Calculated properties

Compound & Space group & Case & Functional & Remark & Result \\
\hline
SrTiRhP$_2$ & I-4m2, no. 119 & - & r²SCAN & - & interband ε2 (3 eV) 11; interband ε2 (5 eV) 7.3 \\
Ca2Ir3PtSi4 & P-4m2 & - & r²SCAN & - & mean Bader charge (Ca) 1.42 e; mean Bader charge (Ir) -1.95 e; mean Bader charge (Pt) -1.28 e; mean Bader charge (Si) 1.07 e \\
La$_3$YNi$_4$ & Pmm2, no. 25 & - & r²SCAN & - & unscreened plasma energy of free electrons 3.67 eV; least unscreened plasma energy over polarisations 2.48 eV; lowest plasmon 11.93 eV; plasmonic quality −ε1/ε2 at 633 nm 0.01; sunlight absorbed by an opaque piece 40 %; daylight through a 10 nm film 22 % \\
Fe$_3$Co & I4/mmm, no. 139 & - & r²SCAN & - & interband ε2 (3 eV) 16; interband ε2 (5 eV) 5.8 \\
C$_{16}$H$_{12}$O$_2$S & P-1, no. 2 & - & r2SCAN+rVV10 & - & formation energy -0.1 eV per atom \\
O3-NaRhO$_2$ & - & $\mathrm{V_{O}}$ & HSE & - & transition level above valence band (0/-1) 2.32 eV; transition level below conduction band (0/-1) 0.90 eV; transition level above valence band (-1/-2) 2.75 eV; transition level below conduction band (-1/-2) 0.47 eV \\
AgZn$_2$GaSe$_4$ & I-42m, no. 121 & - & Boltzmann equation in r2SCAN & - & share of the lattice thermal conductivity that is tunnelling between modes at 300 K by the Boltzmann equation in r2SCAN 3.87 %; ratio of the lattice thermal conductivity in r2SCAN at 300 K in the best direction to that in the worst 1.1; lattice thermal conductivity in r2SCAN at 300 K in the worst direction 3.01 W/(m K); mean width of the phonons, as a share of their frequency, in r2SCAN at 300 K 2.1 %; mean lattice thermal conductivity at 300 K by the Boltzmann equation in r2SCAN 3.14 W/(m K) \\
Cs2CdZnCl6 & Fm-3m & - & r2SCAN+rVV10 & - & energy above hull 21 meV/atom; cohesive energy 3.09 eV/atom; density 4.13 g/cm³ \\
HfTi$_2$Pd$_4$Sb$_4$ & I-42m, no. 121 & (001) face, terminated by a half-occupied layer of Pd, with HfSb$_2$ beneath & r²SCAN & - & work function 4.3 eV \\
RbAuSeS$_2$ & C2/c, no. 15 & (010) face, slab thickness = 12.4 Å & GGA-PBEsol & - & calculated smallest direct gap 1.713 eV \\
Sn2Si2CGe3 & Amm2 & at 2 GPa & GGA-PBEsol & - & lowest optical phonon at the zone centre (negative if imaginary) 36.60 cm⁻¹ \\
alpha-quartz SiO2 & P3221 & B on Si's site next to C on Si's site & PBE0 & the host may rearrange around B_Si–C_Si(+1) & binding energy (positive if they attract) (B_Si(0) + C_Si(+1) → B_Si–C_Si(+1)) 0.92 eV \\
CaGa2Se4 & P-42m & - & LDA & - & electron effective mass 0.17 electron masses \\
La7RhCl12 & R-3 & - & r2SCAN+rVV10 & - & mean Bader charge (La) 1.71 e; mean Bader charge (Rh) -2.59 e; mean Bader charge (Cl) -0.78 e \\
Fr2AgScBr2Cl4 & I4/mmm & - & r²SCAN & - & lowest optical phonon at the zone centre (negative if imaginary) 30.80 cm⁻¹; mean electronic relative permittivity 3.422; long-wavelength refractive index (mean over directions) 1.850; birefringence (extraordinary less ordinary index) 0.067 \\
Pd$_{10}$In$_7$ & Cm, no. 8 & - & r²SCAN & - & formation energy -0.6 eV per atom \\